First-principles data

Crystal; Space group; Method; Result
Hf3ZrS2Se4Te2; Cm; r2SCAN+D3(BJ); "unit cell volume 636.4 Å³; number of formula units Z 2"
NaMgAs; P4/nmm; DFT-HSE06; unit cell volume (6 atoms) 137.8 Å³
Cd3SnTe4; P4/mmm; DFT-r2SCAN; unit cell volume (8 atoms) 232.8 Å³
wurtzite InN; P63mc; GFN1-xTB (tight binding); "unit cell volume (Z = 2) 69.67 Å³; volume per atom 17.42 Å³"
Ti4GaSiC2; P-6m2; DFT-r2SCAN; "unit cell volume 105.8 Å³; number of formula units Z 1"
Au12In3Sn; Pmm2; DFT-r2SCAN; "unit cell volume 297.0 Å³; number of atoms in the cell 16"
TlPbI3; Pm-3m; PBE+D3; "unit cell volume 241.2 Å³; number of formula units Z 1; volume per atom 48.23 Å³"
MgPbZnS3; Imm2; DFT-PBE; unit cell volume (Z = 2) 249.9 Å³
MgTiN2; R-3m; DFT-r2SCAN; unit cell volume (hexagonal axes, Z = 3) 117.2 Å³
NbCo2Pt; Fm-3m; LAK; "unit cell volume 233.6 Å³; number of formula units Z 4"
Li2IrPb; F-43m; DFT-r2SCAN; unit cell volume (16 atoms) 259.0 Å³
tetradymite-type Bi2Se2Te; -; r2SCAN+rVV10; "unit cell volume (hexagonal axes) 462.6 Å³; number of atoms in the cell 15; volume per atom 30.84 Å³"
TaWMo2C4; Pmm2; r2SCAN-L; "unit cell volume 86.00 Å³; number of formula units Z 1; volume per atom 10.75 Å³"
HoAu3; Pmmn; r2SCAN+D3; "unit cell volume 152.9 Å³; number of formula units Z 2; volume per atom 19.11 Å³"
SrPb3Mn4O4(BO3)4; Pm; r2SCAN+U; unit cell volume (28 atoms) 340.8 Å³
TiAlMo5; Fmm2; DFT-r2SCAN; "unit cell volume 436.3 Å³; number of formula units Z 4"
ordered Al0.5In0.25Ga0.25Sb; P-42m; PET-OMAD-S (machine-learned potential); unit cell volume (8 atoms) 241.8 Å³
AgLiHgSiTe4; I-4; DFT-r2SCAN; "unit cell volume 496.6 Å³; number of atoms in the cell 16; volume per atom 31.04 Å³"
half-Heusler ErNiSb; F-43m; DFT-HSE06; "unit cell volume 247.7 Å³; number of atoms in the cell 12"
CrGeO2; R-3m; DFT-PBEsol; "unit cell volume (hexagonal axes) 140.6 Å³; number of atoms in the cell 12; volume per atom 11.71 Å³"
glaserite-type K3YbV2O8; -; DFT-r2SCAN; unit cell volume (Z = 1) 224.4 Å³
CsLu7Se11; Cmce; vdW-DF-cx; "unit cell volume 4209 Å³; number of formula units Z 8; volume per atom 27.69 Å³"
tetragonal SnP; -; PET-OMat-S (machine-learned potential); "unit cell volume 91.58 Å³; number of atoms in the cell 4"
MgAlB4; Cmmm; DFT-r2SCAN; "unit cell volume 223.0 Å³; number of atoms in the cell 24"